Computed values

Formula, Space group, Theory, Remark, Result
CdCoO₂, P4/nmm, SOGGA, not the ground state, unit cell volume 89.55 Å³; number of formula units Z 2
B₅NP₂As₂, R3m, DFT-PBE, -, "cell volume (hexagonal axes, Z = 3) 346.0 Å³; volume per atom 11.53 Å³"
Ca₂BiCl, R3̄m, MS0, -, "volume of the unit cell (hexagonal axes, Z = 3) 378.4 Å³"
Rh₆TiAl, Pmm2, DFT-r2SCAN, -, conventional cell volume (8 atoms) 111.3 Å³
NiAuPd₃Ga, P6̄m2, PET-OMat-S (machine-learned potential), -, cell volume V (6 atoms) 90.91 Å³; volume per atom 15.15 Å³
Ba₃SrAg₈Si₄S₁₆, P222, r2SCAN+rVV10, -, volume of the unit cell (32 atoms) 716.5 Å³
2H-tin disulfide, P3̄m1, DFT (LDA), -, cell volume (3 atoms) 65.13 Å³
MgLaZn₂Cd, I4̄m2, DFT-r2SCAN, -, unit cell volume 224.1 Å³; number of formula units Z 2; volume per atom 22.41 Å³
Mg₃Sc₃Au₂, P6̄2m, r2SCAN+rVV10, -, cell volume (8 atoms) 170.4 Å³
CsCu₃S₂, P3̄m1, DFT-r2SCAN, -, cell volume (Z = 1) 163.7 Å³
Be₂Zn₂S₃Se, Pm, DFT-r2SCAN, -, cell volume 140.9 Å³; number of formula units Z 1
CaHF (calcium hydride fluoride), Pnma, r2SCAN+rVV10, -, unit-cell volume 148.9 Å³; number of formula units Z 4